According to PET-OMat-S (machine-learned potential), Cu₂Ir₂NiRu₃ in C222, no. 21 has a volume of the unit cell of 211.5 Å³, a number of atoms in the cell of 16 and a volume per atom of 13.22 Å³. At the EAM (force field) level, MoW₂ in I4/mmm, no. 139 shows a volume of the conventional unit cell (6 atoms) of 95.33 Å³ and a volume per atom of 15.89 Å³. At the r²SCAN level, ordered Mg₂RhSn₀.₅Ge₀.₅ in P-6m2, no. 187 shows a unit-cell volume of 146.4 Å³ and a number of atoms in the cell of 8. At the LDA level, Ag₆CdGa in P4/mmm, no. 123 shows a unit cell volume (8 atoms) of 131.3 Å³ and a volume per atom of 16.41 Å³. According to r²SCAN, Al₃Cr₄Fe₈Ga in P-43m, no. 215 has a unit cell volume of 202.1 Å³, a number of formula units Z of 1 and a volume per atom of 12.63 Å³. At the GGA-PBEsol level, CoRu₂Si₆ in P-3m1, no. 164 shows a volume of the unit cell (Z = 1) of 125.9 Å³ and a volume per atom of 13.99 Å³. According to LDA, La₂MgS₄ in Fd-3m, no. 227 has a unit-cell volume of 1526 Å³ and a number of formula units Z of 8. At the EAM (force field) level, CoCu₅Pt in Cm, no. 8 shows a unit cell volume of 168.5 Å³ and a number of atoms in the cell of 14. At the optB88-vdW level, RbS₂Y in R-3m, no. 166 shows a unit cell volume (hexagonal axes, 12 atoms) of 326.9 Å³ and a volume per atom of 27.24 Å³. According to MACE-MPA-0 (machine-learned potential), YSc3O6 in R-3 has a unit-cell volume (hexagonal axes, 30 atoms) of 406.2 Å³. According to LDA, C₄Nb₃Ti in Cmmm, no. 65 has a cell volume V (16 atoms) of 169.1 Å³. According to optPBE-vdW, Ca2LaPt2PdSn3 in Amm2 has a unit cell volume of 421.2 Å³ and a number of atoms in the cell of 18.